crystal, space group, case, method, result
yttrium cyanamide, No. 12, "inner-shell 1s electrons of C atoms, reference: graphite, in space group 194", r2SCAN, binding energy with respect to the top of the valence band 285.55 eV; BE shift 1.15 eV; initial-state contribution to the binding energy shift -0.04 eV; final-state relaxation component of ΔBE 1.18 eV
ilmenite-type magnesium metagermanate, -, iron substitutional on magnesium, r2SCAN with HSE06 band edges, FWHM at 300 K of the luminescence from hole capture by a centre of charge 0 0.65 eV